| crystal | symmetry | functional | result |
|---|---|---|---|
| PtVSe5 | Cmcm | r²SCAN+rVV10 | conventional cell volume 598.1 Å³; number of formula units Z 4 |
| Cd4Se3Te | Pm | HSE06 | conventional cell volume 244.2 Å³; number of formula units Z 1; volume per atom 30.52 Å³ |
| AgTeF6 | Fm-3m | r2SCAN | conventional cell volume 636.4 Å³; number of atoms in the cell 32 |
| hexagonal cadmium sulfide | - | r2SCAN | conventional cell volume 101.9 Å³; number of atoms in the cell 4 |
| Zr2MoAu | Fm-3m | PET-OMat-S (machine-learned potential) | conventional cell volume (Z = 4) 307.0 Å³ |
| lakargiite (calcium zirconate) | - | r2SCAN | conventional cell volume (20 atoms) 259.1 Å³ |
| AgZnCl3 | C2/c | r²SCAN+rVV10 | conventional cell volume (Z = 8) 934.0 Å³ |
| CuAg2TaSSe3 | Cm | BEEF-vdW | conventional cell volume 453.4 Å³; number of atoms in the cell 16; volume per atom 28.34 Å³ |
| CuSi6P3 | Imm2 | r2SCAN | conventional cell volume (20 atoms) 375.6 Å³ |
| WAlGe | P3212 | r2SCAN | conventional cell volume 134.1 Å³; number of atoms in the cell 9 |
| CaMg2Bi2 | P-3m1 | vdW-DF-cx | conventional cell volume 148.3 Å³; number of atoms in the cell 5 |
| LaO2 | C2/m | SevenNet-l3i5 (machine-learned potential) | conventional cell volume (Z = 4) 188.1 Å³; volume per atom 15.67 Å³ |
| InBN2 | P-4m2 | optB88-vdW | conventional cell volume (4 atoms) 41.17 Å³ |
| K5SbO4F2 | Amm2 | r2SCAN | conventional cell volume 482.9 Å³; number of formula units Z 2 |
| Cs2CuAlF6 | R-3m | r2SCAN | conventional cell volume (hexagonal axes, 60 atoms) 955.2 Å³ |
| AgSbI4 | P2/c | r²SCAN+rVV10 | conventional cell volume (Z = 2) 449.6 Å³ |